{"formula": "rhombohedral Ni3C", "xc": "r2SCAN+rVV10", "unit-cell volume (hexagonal axes, Z = 6) [Å³]": 227.7}
{"formula": "ScIr2NiB", "sg": "P4/mmm", "xc": "LDA", "unit-cell volume (Z = 1) [Å³]": 64.28, "volume per atom [Å³]": 12.86}
{"formula": "CaIrRuGe2", "sg": "I-4m2", "xc": "r2SCAN+rVV10", "unit-cell volume (10 atoms) [Å³]": 177.9}
{"formula": "LiCl", "sg": "P63mc", "xc": "GGA-PBE", "unit-cell volume [Å³]": 84.21, "number of atoms in the cell": 4}
{"formula": "FePS", "sg": "P2/m", "xc": "r²SCAN", "unit-cell volume (Z = 2) [Å³]": 80.40, "volume per atom [Å³]": 13.40}
{"formula": "In3GaPSb3", "sg": "Pm", "xc": "HSEsol", "unit-cell volume (8 atoms) [Å³]": 240.8}
{"formula": "V3Te2", "sg": "Fmmm", "xc": "rev-vdW-DF2", "remark": "doubtful: it relaxed to a cell whose proportions differ from the given one's by over 8%", "unit-cell volume (Z = 4) [Å³]": 383.5}
{"formula": "δ-CsPbI3", "xc": "MACE-MPA-0 (machine-learned potential)", "unit-cell volume (20 atoms) [Å³]": 973.1}